DFT results

| Compound | Space group | System | Theory | Result |
|---|---|---|---|---|
| baddeleyite-type hafnium dioxide | - | barium replacing hafnium complexed with nitrogen replacing oxygen (Ba_Hf–N_O) | r2SCAN meta-GGA | lowest energy found relative to the nearest pair (charge -3, 3.84 Å apart) -0.52 eV; lowest energy found relative to the nearest pair (charge -3, 4.02 Å apart) -0.42 eV; lowest energy found relative to the nearest pair (charge -3, 4.24 Å apart) -0.44 eV; lowest energy found relative to the nearest pair (charge -3, 4.36 Å apart) -0.47 eV; lowest energy found relative to the nearest pair (charge -3, 4.45 Å apart) -0.38 eV; lowest energy found relative to the nearest pair (charge -3, 4.49 Å apart) -0.16 eV |
| h-boron nitride | P63/mmc | carbon replacing boron complexed with carbon replacing nitrogen (C_B–C_N) | r2SCAN meta-GGA | lowest energy found relative to the nearest pair (charge 0, 2.89 Å apart) 1.74 eV; lowest energy found relative to the nearest pair (charge 0, 3.33 Å apart) 2.24 eV |